DFT results

C4H5N3S [P21/c]
functional: r2SCAN+rVV10
unit-cell volume (52 atoms): 552.8 Å³

RbBa2Ni2F11 [I4/mmm, no. 139]
functional: r2SCAN+U
cell volume V: 514.6 Å³
number of atoms in the cell: 32

zirconium(IV) molybdate [C2/m, no. 12]
functional: r2SCAN+rVV10
unit-cell volume: 313.9 Å³
number of atoms in the cell: 22

SnZr2CGe2 [P3m1]
functional: optB86b-vdW
volume of the conventional unit cell: 129.7 Å³
number of formula units Z: 1